Simulation summary

formula; symmetry; system; measured; method; remark; E_form [eV/atom]
Ba2GaScSe5; Cmc21, no. 36; -; -; DFT (r2SCAN); -; -1.85
NbP2Ta; Pc, no. 7; -; -; DFT (PBEsol); -; -1.06
alpha-gadolinium dicarbide; -; -; formation enthalpy -25 kcal/mol (298 K); LAK; -; -0.19
F10Fr4Sr3; I4/mmm, no. 139; -; -; DFT (r2SCAN); -; -3.54
HCdOF; Pmn21; -; -; DFT (PBEsol); -; -1.55
parawollastonite-type cadmium metasilicate; -; -; formation enthalpy -1189 kJ/mol (monoclinic, 298 K); r²SCAN+D3; -; -2.39
CdCs2F12Fe3; C2/m, no. 12; -; -; r²SCAN+U; -; -2.74
CsSr2TaO5; Immm; -; -; DFT (r2SCAN); -; -2.98
GeSb2Se4; R3m; sheet, 1 layer; -; rev-vdW-DF2; -; -0.20
Fe2Se3S; Pc; -; -; r²SCAN+rVV10; -; -0.38
O32Sn7TcW8; C2, no. 5; -; -; DFT (r2SCAN); -; -1.97
C26H14Cl2N2O4; P-1; -; -; r²SCAN+rVV10; -; -0.05
Au3ZnAl2; P4/mmm; -; -; r²SCAN+rVV10; -; -0.25
C11H17NO9Zn; P1; -; -; r²SCAN+rVV10; -; -0.65
HfPtSe3Te; P3m1, no. 156; -; -; r²SCAN+rVV10; -; -0.97
AgBi2O8Ru; Cmmm, no. 65; -; -; DFT (r2SCAN); -; -0.82
F6Ga2Ti; C2/m, no. 12; -; -; r²SCAN+U+rVV10; -; -2.73
BaNiGe; Pnma; -; -; DFT (PBEsol); -; -0.46
Ca2Pb4Se3Te3; Pmmm, no. 47; 1 + 1 superlattice; -; DFT (r2SCAN); -; -1.05
GeHfNSc6; F-43m, no. 216; -; -; hybrid DFT (HSE06); doubtful: it includes the strain energy of another functional's geometry; -0.54
NiO6PoRa2; R-3m, no. 166; -; -; r²SCAN+U; -; -1.91
Cd4S4SeZn; R3m, no. 160; -; -; PET-MAD-S 1.6 (machine-learned potential); -; -0.84
Cu3AsS4; Pmn21; -; formation enthalpy -179 kJ/mol (enargite, 298.15 K); DFT (r2SCAN); -; -0.28
Ba2NbO6Tl; Fm-3m, no. 225; -; -; DFT (r2SCAN); -; -2.61